Simulation summary

formula, space group, method, TN [K], mean-field critical temperature [K], Weiss temperature [K], magnon energy bandwidth [meV], largest spin-wave velocity [km s⁻¹]
Rb2Fe4O7, "P-31m, no. 162", DFT-r2SCAN, 912, 1260, -1180, 165, 39